Simulation summary

When tetragonal BeMnO4Zn2 (I-42m) (under uniaxial strain of -1.6% in the [110] direction) is calculated with GGA-PBEsol, the lowest zone-center optical phonon frequency (negative if imaginary) is 130.5 cm⁻¹.
We ran r²SCAN on Nd2OSeF2 (P63/m) and found that its Pugh ratio (K/G) is 1.87, its longitudinal sound velocity is 4.85 km s⁻¹, its S-wave velocity VS is 2.71 km s⁻¹, its Debye sound velocity vD is 3.01 km s⁻¹, its Debye temperature is 343 K and its lower limit of lattice thermal conductivity is 0.83 W/m-K.
We ran r²SCAN on a-Fe0.9Ta0.1 (remark: a learned potential made the glass) and found that its harmonic lattice specific heat CV at 100 K is 0.206 J/g·K, its harmonic lattice specific heat CV at 150 K is 0.274 J/g·K, its harmonic lattice specific heat CV at 200 K is 0.308 J/g·K, its harmonic lattice specific heat CV at 250 K is 0.327 J/g·K, its harmonic lattice specific heat CV at 300 K is 0.338 J/g·K and its harmonic lattice specific heat CV at 400 K is 0.349 J/g·K.
We ran r²SCAN on monoclinic B2Pd2Pt3 (C2/m) and found that its width of the hyperbolic region is 0.00 eV and its mean imaginary part of the interband dielectric function from 800 to 2500 nm is 36.
When Fe2NiPt8 (C2/m) is calculated with r²SCAN, the Bader partial charge averaged over Fe sites is 0.97 e, the Bader partial charge averaged over Ni sites is 0.51 e and the Bader partial charge averaged over Pt sites is -0.31 e.
We ran r²SCAN+rVV10 with HSE06 band edges on the point defect La_{i} in alpha-La2S3 (growth conditions most conducive to defect formation) (remark: further charges may be stable) and found that its defect formation energy of the +3 charge state for EF at the valence band edge is -1.60 eV, its defect formation energy of the +2 charge state for EF at the valence band edge is -0.04 eV, its defect formation energy of the +1 charge state for EF at the valence band edge is 1.61 eV and its defect formation energy of the 0 charge state for EF at the valence band edge is 3.32 eV.
When rhombohedral BaCaSe2 (R-3m) is calculated with GGA-PBEsol, the elastic tensor component C33 is 74.72 GPa, the elastic tensor component C44 is 35.36 GPa, the Poisson's ratio (Hill) is 0.255, the longitudinal wave speed cL in a polycrystal is 4.172 km s⁻¹, the transverse wave speed cT in a polycrystalline solid is 2.392 km s⁻¹ and the θD^el is 254.5 K.
When KMnPO4 (P-1) is calculated with r²SCAN+U, the energy offset ΔE to the next same-spin valence band is 0.01 eV.